Crystal, Space group, Theory, Result
antiperovskite Ni3InN, -, r2SCAN+rVV10, cell volume V (5 atoms) 55.95 Å³
yttrium orthoniobate, P21, r2SCAN, cell volume V (Z = 2) 143.8 Å³; volume per atom 11.98 Å³
K2LiVAs2, Ibam, r2SCAN+rVV10, cell volume V 587.3 Å³; number of atoms in the cell 24
SnPbSi2Ge4, Cm, PET-OMAD-S (machine-learned potential), cell volume V (Z = 2) 403.0 Å³
V3MoCr2, P4/mmm, r2SCAN, cell volume V 79.74 Å³; number of atoms in the cell 6; volume per atom 13.29 Å³
GaLuO3, Imm2, MACE-MPA-0+D3(BJ) (machine-learned potential), cell volume V 223.6 Å³; number of formula units Z 4; volume per atom 11.18 Å³
lonsdaleite elemental silicon, -, GFN1-xTB (tight binding), cell volume V (4 atoms) 88.10 Å³
Y4S5Te, C2/m, PBEsol, cell volume V 531.4 Å³; number of atoms in the cell 20